Computed values

crystal  symmetry  theory  DOS(EF) [per eV per atom]
Y2Ru3Si  R-3m  r2SCAN  0.81
TiVS2  Pmma  r2SCAN  0.36
Sc5As4Te  Immm  r2SCAN  0.21
IrPdSn4  P4/mmm  r2SCAN  0.31
Sc3NiIr2Sn3  P-62m  r2SCAN  0.19
FeNi9Sn2  P4/mmm  r2SCAN  0.43
LaRhSn3  P2/m  r2SCAN  0.48
Ca2CoIrN2  Pmmm  r2SCAN  0.21
Sc4AsSe4  I4/m  r2SCAN  0.30
Au3Ga2  Pnma  r2SCAN  0.25
Y3AgIn  Cmcm  r2SCAN  0.58
La4Sb3Te  I4/mmm  r2SCAN+rVV10  0.29